According to MACE-MPA-0+D3(BJ) (machine-learned potential), LaAlSi2O7 (C2, #5) has a unit cell volume (Z = 2) of 255.3 Å³.
At the OFR2 level, RuSn2 (P4/mmm, #123) shows a cell volume V of 60.95 Å³ and a number of atoms in the cell of 3.
According to HSEsol, Ca2SnO4 (Pbam, #55) has a volume of the conventional unit cell (Z = 2) of 177.4 Å³.
At the GGA-PBEsol level, LiAgSc2Se4 (I-4) shows a volume of the conventional unit cell of 417.4 Å³ and a number of atoms in the cell of 16.